Calculated properties

vdW-DF3-opt2 predicts that CsNaPRb (space group P6$_{3}$mc) has an alloy formation enthalpy from the P63/mmc parent compounds Rb$_{2}$NaP and Cs$_{2}$NaP of 6.910 meV atom⁻¹.